Computed values

- LaGaSe2 [Pm, No. 6]: r2SCAN+rVV10 (remark: without LO-TO splitting) top zone-centre optical mode 225 1/cm
- HgZn4SeTe4 [Cm, No. 8], +0.75% isotropic strain within the (001) plane: HSE06 (remark: without LO-TO splitting) top zone-centre optical mode 202 1/cm
- Ag2In2Te3S [C2, No. 5]: PET-OMAD-S (machine-learned potential) (remark: without LO-TO splitting) top zone-centre optical mode 278 1/cm
- Sr2ThAg2S5 [C2/m]: HISS+SOC (remark: without LO-TO splitting) top zone-centre optical mode 309 1/cm
- Mg6SeTe5 [R3, No. 146]: PBE0 (remark: without LO-TO splitting) top zone-centre optical mode 279 1/cm
- WMnNiAl [F-43m, No. 216], strained +4.5% in shear between [001] and [110]: PET-OMat-S (machine-learned potential) (remark: without LO-TO splitting) top zone-centre optical mode 345 1/cm
- Cu3CdHfO6 [R3m, No. 160]: MACE-MPA-0 (machine-learned potential) (remark: without LO-TO splitting) top zone-centre optical mode 591 1/cm
- TaSnSSe3 [P3m1, No. 156]: r2SCAN+D3(BJ) (remark: without LO-TO splitting) top zone-centre optical mode 328 1/cm
- Sr4GeSiB4O14 [P1, No. 1]: r2SCAN (remark: without LO-TO splitting) top zone-centre optical mode 1412 1/cm
- AuAlCr4S8 [F-43m, No. 216]: r2SCAN (remark: without LO-TO splitting) top zone-centre optical mode 410 1/cm
- TaNbWMo [I4/mmm, No. 139], -1% isotropic strain within the (001) plane: r2SCAN (remark: without LO-TO splitting) top zone-centre optical mode 253 1/cm
- Ni2MoWGe4Si4 [C222, No. 21], lattice fixed to that of Ti2MoWGe4Si4: PET-OMat-S (machine-learned potential) (remark: doubtful: the cells may differ in a second way, such as a distortion that only some of them made, so their differences needn't come from the stated change; without LO-TO splitting) top zone-centre optical mode 329 1/cm
- BaMn2Si2O7 [C2/c, No. 15]: r2SCAN+U (remark: without LO-TO splitting) top zone-centre optical mode 1011 1/cm
- M-Nb2O5 [I4/mmm], +1% uniaxial strain along [110]: PBEsol (remark: without LO-TO splitting) top zone-centre optical mode 991 1/cm [experiment: unstrained Nb2O5 (H, P2/m): highest zone-centre phonon = 995 cm⁻¹ (298 K)]
- AlB2N3 [P63mc, No. 186], -1.5% isotropic strain within the (0001) plane: r2SCAN (remark: without LO-TO splitting) top zone-centre optical mode 1267 1/cm
- Sn4Se3Te [R-3m, No. 166]: optB88-vdW (remark: without LO-TO splitting) top zone-centre optical mode 147 1/cm